With MACE-MPA-0 (machine-learned potential), we obtain for Zr2Ti2PbGa (I4mm) a cell volume V (12 atoms) of 246.3 Å³ and a volume per atom of 20.52 Å³.

Calculations on In$_{2}$TeS$_{4}$ (#12) with DFT-LDA yield a volume of the unit cell (14 atoms) of 334.2 Å³.